Compound; Space group; Theory; Result
Ba5Bi2O2; Pnma, #62; r²SCAN+rVV10; unit-cell volume (Z = 4) 1275 Å³
Ta8VMo; Cm; hybrid DFT (HSE06); unit-cell volume (Z = 2) 346.7 Å³
KAgTe; P-62m, #189; DFT (r2SCAN); "unit-cell volume 255.2 Å³; number of atoms in the cell 9; volume per atom 28.35 Å³"
Ni20Ga3B6; Fm-3m, #225; DFT-PBE; "unit-cell volume 1155 Å³; number of atoms in the cell 116; volume per atom 9.960 Å³"
AgMg2AlSe4; Pmn21, #31; DFT (r2SCAN); unit-cell volume (16 atoms) 408.6 Å³
ScCd3; P63/mmc, #194; DFT (r2SCAN); "unit-cell volume 169.2 Å³; number of atoms in the cell 8"
Pt31SnS32; Imm2, #44; r²SCANh; "unit-cell volume (128 atoms) 2401 Å³; volume per atom 18.76 Å³"
Fr2CuAgTiS4; C222; DFT-PBEsol; unit-cell volume (Z = 2) 467.9 Å³
Mg15NiO16; P42/mmc, #131; r²SCAN0; unit-cell volume (64 atoms) 591.4 Å³
Mg2GeO4; Fd-3m, #227; DFT (r2SCAN); "unit-cell volume 560.6 Å³; number of formula units Z 8"
Ti2NiPd; Cmmm, #65; DFT-PBEsol; unit-cell volume (8 atoms) 111.7 Å³
BaAg2InSn; I-4m2, #119; DFT-PBEsol; "unit-cell volume 259.8 Å³; number of atoms in the cell 10"
CsZnP; P63/mmc, #194; SCAN+rVV10; "unit-cell volume 166.2 Å³; number of atoms in the cell 6; volume per atom 27.70 Å³"
Bi2InGaO6; Cm; vdW-DF3-opt2; "unit-cell volume 291.6 Å³; number of formula units Z 2; volume per atom 14.58 Å³"
Al8Te2Se3S3; Cm, #8; rev-vdW-DF2; "unit-cell volume 814.1 Å³; number of formula units Z 2"
Ta4CdC2; P63/mmc, #194; DFT (r2SCAN); "unit-cell volume 206.8 Å³; number of atoms in the cell 14; volume per atom 14.77 Å³"
Pb3W2Tc2O13; P1, #1; DFT (r2SCAN); "unit-cell volume 285.6 Å³; number of atoms in the cell 20; volume per atom 14.28 Å³"
TaNbC2; P-6m2; SevenNet-0 (machine-learned potential); "unit-cell volume 47.00 Å³; number of formula units Z 1"
Cu2GeTe3; Cmc21, #36; DFT-PBEsol; "unit-cell volume 629.3 Å³; number of atoms in the cell 24"
NaSrSCl; R3m, #160; PET-OMat-S (machine-learned potential); "unit-cell volume (hexagonal axes) 324.0 Å³; number of atoms in the cell 12; volume per atom 27.00 Å³"
AlNb2O6; P42/mnm, #136; DFT-PBEsol; unit-cell volume (18 atoms) 192.1 Å³
Ba3Ga4Pb2; C2/m, #12; SevenNet-l3i5 (machine-learned potential); unit-cell volume (Z = 2) 591.8 Å³
ScTiCu; P4/nmm, #129; DFT (r2SCAN); unit-cell volume (Z = 2) 104.1 Å³
GaInAsSb; R3m, #160; DFT-PBE; "unit-cell volume (hexagonal axes) 361.2 Å³; number of atoms in the cell 12"